Computed values

formula, symmetry, case, functional, remark, formation energy with the Fermi level at midgap [eV]
Os2Si3, Pbcn, "Os-site vacancy, 4c position, (x, y, z) = (0, 0.04, 0.25), growth chemical potentials minimizing the defect's E_form", r2SCAN with HSE06 band edges, further charges may be stable, 1.84
InAgTeSe, Cc, "Sn replacing In, in the growth regime where the defect forms most readily", r2SCAN+rVV10 with HSE06 band edges, -, 0.41
ZrGeTe4, Cmc21, "Se replacing Te, 4a site (0, 0.22, 0.42), most favorable growth conditions for the defect", r2SCAN+rVV10 with HSE06 band edges, -, 0.04
AgK2Sb, Cmcm, "H interstitial defect, in the growth regime where the defect forms most readily", r2SCAN+rVV10 with HSE06 band edges, further charges may be stable, 1.46
GaCdON, Pca21, "H interstitial defect, in the growth regime where the defect forms most readily", r2SCAN with HSE06 band edges, -, 0.22
Ho3LiGe2O8F2, C2/c, "H interstitial defect, in the growth regime where the defect forms most readily", r2SCAN with HSE06 band edges, -, 0.57
beta-Y2Si2O7, C2/m, "Mg on Y's site, in the growth that favours it most", r2SCAN with HSE06 band edges, further charges may be stable, 0.24
cubic ZnTe, -, "N replacing Te, in the growth regime where the defect forms most readily", r2SCAN+rVV10 with HSE06 band edges, -, 1.74
W2LaRbO8, C2/m, "Zr replacing La, in the growth regime where the defect forms most readily", r2SCAN with HSE06 band edges, further charges may be stable, 0.72
K2GeF6, P-3m1, "Cl on F's site, in the growth that favours it most", r2SCAN with HSE06 band edges, further charges may be stable, 0.81
Al3GaN4, Pmn21, "Al interstitial, in the growth regime where the defect forms most readily", r2SCAN with HSE06 band edges, further charges may be stable, 7.27
orthorhombic TiY2O5, Pnma, "Y-site vacancy, 4c position, (x, y, z) = (0.14, 0.25, 0.56), growth chemical potentials minimizing the defect's E_form", r2SCAN with HSE06 band edges, -, 2.84
Ga27As26N, P1, "Pm replacing Ga, 1a site (0.7, 0.38, 0.38), most favorable growth conditions for the defect", r2SCAN with HSE06 band edges, -, 1.31
CdCu2GeSe2S2, C2, "Sm replacing Cd, in the growth regime where the defect forms most readily", r2SCAN with HSE06 band edges, -, 1.43
orthorhombic perovskite ZrCaS3, -, "Ni replacing Zr, in the growth regime where the defect forms most readily", r2SCAN with HSE06 band edges, further charges may be stable, 1.50
Ba3Ir(CN)3, P63/m, "Ir vacancy, in the growth that favours it most", r2SCAN with HSE06 band edges, -, 2.75